DFT results

With AM05, we obtain for GeSi2 (Fmmm) a theoretical HOMO-LUMO gap of 0.043 eV.
Calculations on YHf2B6 (yttrium hafnium boride) (P6/mmm) with PET-OMat-S (machine-learned potential) yield a softest optical mode frequency at q = 0 (negative if unstable) of 159.4 cm⁻¹.
Calculations on MnTiSe4 (P2/m) with r²SCAN+rVV10 yield a magnetization of 0.27 T and a spin polarization P at the Fermi energy of 76 %.
With r²SCAN, we obtain for intermetallic BaPdAuIn2 (P4/nmm) a N(EF) including spin-orbit coupling of 0.44 per eV per atom.
With r²SCAN, we obtain for intermetallic Ti3Fe2Ga3(10-10) (P-62m) (top layer half a layer of TiGa, then Ga) a surface energy σ of 1.60 J/m².
Calculations on monoclinic CoSb2 with r²SCAN yield a N(EF) including spin-orbit coupling of 0.10 per eV per atom.
With r²SCAN+U+rVV10 shifted to the HSE06 gap, we obtain for CsCdFe2Cl8 (cesium cadmium iron chloride) (P-1) a theoretical absorption threshold measured from the band-gap energy of 0.05 eV, a direct absorption onset at α = 10 μm⁻¹ of 3.47 eV, a direct optical absorption coefficient α at λ = 589 nm of 0.00 per μm and an ideal solar cell efficiency for a 0.5 μm thick absorber with direct absorption only of 10.1 %.
With r²SCAN, we obtain for intermetallic LaMg3Al2 (Immm) an average volume of lanthanum atoms by Bader partitioning of 26.2 Å3 and an average volume of magnesium atoms by Bader partitioning of 9.8 Å3.
With r²SCAN+rVV10, we obtain for CsRb2TlCl6 (R-3) an E(VB) − E(VB−1) of 0.00 eV.
With r²SCAN, we obtain for Sc2MnSi3 (scandium manganese silicide) (P63/mmc) an EFG Vzz (Sc) of -0.10 ×10²¹ V/m², an electric field gradient asymmetry η at the scandium nucleus of 0.00, a modulus of the scandium nuclear quadrupole coupling e²Qq/h of 0.541 MHz, a max. NQR freq. (Sc) of 0.116 MHz, an EFG Vzz (Mn) of -1.45 ×10²¹ V/m² and an electric field gradient asymmetry η at the manganese nucleus of 0.00.
Calculations on K7AsS2 (Pnma) with HSE06+D3 yield a theoretical band-gap energy of 1.52 eV.
With r²SCAN, we obtain for NaSbP2S6 (P21) (remark: signs depend on the cell's orientation) a piezoelectric strain tensor component d34 of 6.1 pC/N and a piezoelectric strain tensor component d36 of -1.5 pC/N.
Calculations on SrSnIrO6 (strontium tin iridium oxide) (P-31c) with r²SCAN yield a maximum spin moment within an atomic sphere of 1.12 μB.
Calculations on CuFe2InSe4 (copper iron indium selenide) (I-42m) (at 300 K) with r²SCAN yield a phononic part of the thermal conductivity for heat flow along the crystallographic a axis of 7.9 W m-1 K-1, a lattice thermal conductivity along [010] of 7.9 W m-1 K-1 and a lattice thermal conductivity along the c axis of 7.3 W m-1 K-1.
With r²SCAN+rVV10, we obtain for Ta2Ni4Ir3Se (I-4m2) a V/N of 14.4 Å³ per atom.
Calculations on 211 MAX phase Nb2AlC with r²SCAN, harmonic yield a maximum phonon frequency (r2SCAN) of 642 cm⁻¹, a minimum r2SCAN phonon frequency at cell-doubling zone-boundary points (negative if imaginary) of 55 cm⁻¹, a high-to-low edge ratio of the lowest-lying vibrational band gap at the r2SCAN level (1 if no gap opens) of 1.14 and a harmonic ρc_v(298 K) from r2SCAN of 2.293 MJ/(m³·K).
Calculations on C11H7O3Re (P-1) with r²SCAN+rVV10 yield a theoretical band-gap energy of 3.79 eV.
Calculations on Hg2ZnS3 (Cmc21) with r²SCAN yield a B/G of 3.19, a longitudinal acoustic velocity of 3.72 km/s, a transverse sound velocity of 1.75 km/s, a Debye sound velocity vD of 1.97 km/s, a θ_Debye of 204 K and a minimal lattice thermal conductivity (k_min) of 0.49 W m-1 K-1.
With r²SCAN, we obtain for NpPd2Si2 (neptunium palladium silicide) (I4/mmm) a N(EF) including spin-orbit coupling of 0.58 per eV per atom.
With PBEsol, we obtain for a (010) slab of SrI2 (strontium iodide) (Pbca) (15.2 Å film) a surface ionization potential of 6.50 eV.
Calculations on CsFeIO6 (P312) with r²SCAN yield a me* of 4.70 m0.
Calculations on YAgSSe (Cmm2) with PBEsol yield a V/N of 22.2 Å³ per atom.
Calculations on intermetallic TiTaMo2 (Fm-3m) with r²SCAN yield a reflectivity for light of wavelength 450 nm of 51 %, a reflectivity for light of wavelength 550 nm of 50 %, a reflectivity for light of wavelength 633 nm of 52 % and a reflectivity for light of wavelength 650 nm of 53 %.
With r²SCAN+rVV10, we obtain for WCoPt2 (I4/mmm) a density of states N(E) averaged over approximately EF ± 0.2 eV of 1.048 states/eV per atom, a ⟨vF⟩ of 2.712 10⁵ m/s, a spin polarization around the Fermi energy of -43.64 % and a largest local magnetic moment (spin contribution) of 1.678 μB.